DFT results

* Sr2USe4 (Pbam): r2SCAN+rVV10 energy above hull 19 meV/atom, cohesive energy 4.97 eV/atom, density 5.77 g/cm³, formation energy with spin-orbit coupling -2.017 eV/atom
* K7PbBi2B15O30 (R32): DFT-r2SCAN energy above hull 19 meV/atom, cohesive energy 5.88 eV/atom, density 3.24 g/cm³, formation energy with spin-orbit coupling -2.369 eV/atom
* Ga6Cr4Se15 (Cm): DFT-r2SCAN energy above hull 66 meV/atom, cohesive energy 3.47 eV/atom, density 5.09 g/cm³
* BiV5O10 (C2/m): r2SCAN+U energy above hull 7 meV/atom, density 5.67 g/cm³, formation energy with spin-orbit coupling -2.326 eV/atom